Simulation summary

Task: estimate the r²SCAN result for HfPd6Ga (P4/mmm).
Answer: N_5d(EF) of Hf in states/(eV·Hf atom) 0.20, N_4d(EF) of Pd in states/(eV·Pd atom) 0.28, N_4s(EF) of Ga in states/(eV·Ga atom) 0.022 and N_4p(EF) of Ga in states/(eV·Ga atom) 0.11

Task: estimate the HSE result for RbKPu2Cl8 (P2/m, #10).
Answer: computed band gap 3.66 eV

Task: estimate the r²SCAN+rVV10 result for LuScO2I2 (C2/m, #12).
Answer: effective electron mass in the c direction 1.6 m_e, me*[010] 1.6 m_e and electron effective mass perpendicular to the bc plane 25 m_e

Q: What does r²SCAN+rVV10 give for Ra3MnPaS6 (R-3c, #167)?
A: The EFG Vzz (Ra) is 13.0 ×10²¹ V/m², the radium electric field gradient (EFG) asymmetry parameter is 0.02, the EFG Vzz (Mn) is -0.80 ×10²¹ V/m², the manganese electric field gradient (EFG) asymmetry parameter is 0.00, the Mn NQCC (absolute value) is 6.42 MHz and the highest-frequency Mn NQR line is 1.93 MHz.

Q: What does SCAN0 give for wurtzite CdS (P6_3mc, #186) (uniaxial [1-100] strain of +1%)?
A: The computed band gap is 3.00 eV.
Experimentally, unstrained CdS (greenockite, P63mc) has a band gap of 2.4 eV.

Q: What does r²SCAN give for CuAuTe2Se2 (P2/c)?
A: The N_3d(EF) of Cu in states/(eV·Cu atom) is 0.022, the N_5d(EF) of Au in states/(eV·Au atom) is 0.020, the N_5s(EF) of Te in states/(eV·Te atom) is 0.002, the N_5p(EF) of Te in states/(eV·Te atom) is 0.033 and the N_4p(EF) of Se in states/(eV·Se atom) is 0.035.

Q: What does r²SCAN give for AuScSnS3 (Cmcm, #63)?
A: The Pugh's ratio B/G is 1.95, the longitudinal speed of sound is 4.05 km/s, the transverse elastic wave velocity vt is 2.24 km/s, the Debye sound velocity vD is 2.49 km/s, the Debye temperature is 263 K and the minimum lattice thermal conductivity κ_min is 0.60 W/(m·K).

Task: estimate the GGA-PBEsol result for CdZnS2 (010) (Cm, #8) (t_film = 5.9 Å).
Answer: surface energy per unit area 0.49 J m-2